DFT results

## monoclinic Bi1 Na1 Pb2 Te4 (P2/m)
derived from perturbation theory for the dielectric response (r2SCAN) results
largest principal refractive index: 5.24
mean Born charge of Bi: 9.32 e

## KVO3 (P4mm)
derived from perturbation theory for the dielectric response (r2SCAN) results
largest principal refractive index: 2.80
largest principal Born charge of V: 9.88 e

## cubic Rb1 Sb1 Te2 (Fd3̄m)
derived from perturbation theory for the dielectric response (r2SCAN) results
largest principal refractive index: 3.44
mean Born charge of Sb: 5.36 e

## rhombohedral Bi2 Se4 Sn1 (R3̄m)
derived from perturbation theory for the dielectric response (r2SCAN) results
largest principal refractive index: 4.62
mean Born charge of Bi: 5.65 e